CoNi7 (Cmmm, orthorhombic) by r2SCAN => cell volume V (16 atoms) 169.6 Å³
ScGaYAlN4 (Pm) by r2SCAN => cell volume V 106.3 Å³, number of atoms in the cell 8
Hf3Si (Cmcm) by r2SCAN => cell volume V (Z = 4) 305.7 Å³
W4Se5STe2 (P1, triclinic) by r²SCAN+D3(BJ) => cell volume V 258.8 Å³, number of atoms in the cell 12